compound  space group  theory  result
Li$_3$RhH$_6$  C2/m  DFT-r2SCAN  volume of the unit cell 156.3 Å³; number of formula units Z 2
zinc tin trioxide (ZnSnO$_3$)  R3m  vdW-DF-C09  unit-cell volume (hexagonal axes, 15 atoms) 181.6 Å³; volume per atom 12.11 Å³
rock-salt ScS  Fm-3m  DFT-PBEsol  cell volume V (Z = 4) 136.4 Å³
Tl$_2$PbCl$_8$  C2/m  r²SCAN+rVV10  conventional cell volume 625.0 Å³; number of atoms in the cell 22
ZrTaPtZn  P4mm  DFT-PBE  volume of the unit cell (4 atoms) 70.53 Å³
VOF2  P31  r²SCAN+U  conventional cell volume (Z = 6) 299.3 Å³
TlScS$_2$  P6$_3$/mmc  DFT-HSE06  volume of the unit cell (Z = 2) 186.1 Å³
La$_5$YO$_9$  P3m1  DFT-r2SCAN  cell volume V 239.4 Å³; number of atoms in the cell 15